Simulation summary

According to SevenNet-l3i5 (machine-learned potential), HfZr2NbO8 in Amm2 has a unit-cell volume (Z = 2) of 276.0 Å³.

According to GFN1-xTB (tight binding), Hf1 S8 Zr3 in I-42m, no. 121 has a volume of the conventional unit cell of 504.8 Å³ and a number of formula units Z of 2.

At the EAM (force field) level, Co1 Ni1 Pt2 in P2/m, no. 10 shows a unit cell volume of 51.15 Å³ and a number of atoms in the cell of 4.

At the r²SCAN level, Ba2CeO4 in Cmce shows a volume of the conventional unit cell of 531.4 Å³ and a number of atoms in the cell of 28.

At the MACE-MPA-0 (machine-learned potential) level, C1 O8 Si3 in Cmmm, no. 65 shows a volume of the conventional unit cell (Z = 2) of 186.5 Å³.

At the r²SCAN level, Ga1 Mg5 Sn1 in P4/mmm, no. 123 shows a unit cell volume of 154.2 Å³ and a number of atoms in the cell of 7.

At the Stillinger-Weber (force field) level, S5 Se1 Zn6 in R3m, no. 160 shows a volume of the unit cell (hexagonal axes) of 731.7 Å³ and a number of atoms in the cell of 36.

At the HSE06+D3 level, CsTl3In4Se6 in C2/m shows a unit cell volume (28 atoms) of 861.8 Å³.

At the GGA-PBEsol level, UGa3 in Pm-3m shows a unit cell volume (Z = 1) of 74.05 Å³ and a volume per atom of 18.51 Å³.

According to r²SCAN, Ba9 Mn7 O21 in R-3c, no. 167 has a unit cell volume (hexagonal axes) of 3241 Å³ and a number of formula units Z of 6.

According to Stillinger-Weber (force field), Cd2 Hg1 S1 Se4 Zn2 in Cm, no. 8 has a conventional cell volume of 501.3 Å³ and a number of formula units Z of 2.

At the r2SCAN+rVV10 level, Cu1 Hf1 In1 S4 in P4_122, no. 91 shows a unit cell volume of 569.0 Å³ and a number of formula units Z of 4.

At the r²SCAN level, Rb2K2PdO4 in C2/m shows a cell volume (Z = 2) of 351.2 Å³ and a volume per atom of 19.51 Å³.

At the PET-OMat-S (machine-learned potential) level, Zn2SSe in Cm shows a unit cell volume of 175.1 Å³ and a number of atoms in the cell of 8.

At the r2SCAN+rVV10 level, In3N2 in P3m1 shows a conventional cell volume of 267.3 Å³ and a number of formula units Z of 3.

At the r²SCAN level, Cs3 Li1 Si16 Sr6 in I-42d, no. 122 shows a unit cell volume of 3068 Å³ and a number of formula units Z of 4.

At the r2SCAN+rVV10 level, Bi1 Mg1 Tl1 in P4/nmm, no. 129 shows a volume of the conventional unit cell (Z = 2) of 182.3 Å³ and a volume per atom of 30.39 Å³.

According to r²SCAN, Ag8 Cu1 F48 V7 in C2/m, no. 12 has a cell volume V of 1891 Å³, a number of atoms in the cell of 128 and a volume per atom of 14.77 Å³.

According to r²SCAN, H1 Li3 O5 W1 in Cc, no. 9 has a cell volume (40 atoms) of 374.8 Å³.

According to PET-OMat-S (machine-learned potential), Ga3 P5 Sb2 in I-4m2, no. 119 has a cell volume V (20 atoms) of 480.6 Å³.

According to r²SCAN, Mg1 Ni6 Pr12 in Im-3, no. 204 has a unit-cell volume of 1051 Å³ and a number of atoms in the cell of 38.

At the WC level, S1 Sn3 Te2 in P-3m1, no. 164 shows a conventional cell volume of 173.9 Å³ and a number of atoms in the cell of 6.

According to GGA-PBEsol, cubic perovskite BaNbO3 in Pm-3m has a unit-cell volume of 67.85 Å³ and a number of atoms in the cell of 5.

According to rev-vdW-DF2, As1 Hg1 I2 N1 in Amm2, no. 38 has a unit cell volume of 319.9 Å³ and a number of atoms in the cell of 10.

According to GGA-PBEsol, Bi1 K1 Mg1 in P4/nmm, no. 129 has a unit-cell volume (Z = 2) of 198.0 Å³ and a volume per atom of 33.00 Å³.

At the r²SCAN level, HfTa2CN2 in P3m1 shows a conventional cell volume (Z = 1) of 66.90 Å³.

According to DFT-LDA, Al3 Ir1 Ni1 Ru1 in P3m1, no. 156 has a volume of the conventional unit cell (6 atoms) of 75.13 Å³ and a volume per atom of 12.52 Å³.

At the GGA-PBEsol level, Ga1 N4 Sc3 in C2/m, no. 12 shows a cell volume V of 172.1 Å³ and a number of formula units Z of 2.

At the DFT-LDA level, 4H-CdBr2 shows a volume of the unit cell of 164.2 Å³, a number of atoms in the cell of 6 and a volume per atom of 27.37 Å³.

At the OFR2 level, Al1 Sc3 in I4/mmm, no. 139 shows a conventional cell volume (8 atoms) of 171.6 Å³ and a volume per atom of 21.45 Å³.

According to GGA-PBE, Au3 Li2 Sn1 in C2/m, no. 12 has a cell volume V (12 atoms) of 214.1 Å³.

According to GGA-PBEsol, Sn10SSeTe8 in C2/m has a unit cell volume (40 atoms) of 1189 Å³.